Computed values

crystal  space group  method  incompressibility K [GPa]
rhombohedral Ti2Fe3Sb2  R3m  DFT (r2SCAN)  85.4
monoclinic Ti2CoAs  P21/m  DFT (r2SCAN)  144
tetragonal strontium yttrium tantalate (Sr2YTaO6)  I4/m  DFT (r2SCAN)  145
orthorhombic Ag2MnSbS4  Pmn21  DFT (r2SCAN)  40.2
La4IrIn3  P4/mmm  DFT (r2SCAN)  53.7
BiNb3O9  P21/m  DFT (r2SCAN)  114
tetragonal ScMg  P4/nmm  DFT (r2SCAN)  48.0
monoclinic ZrTeS4  P2/m  r²SCAN+rVV10  26.3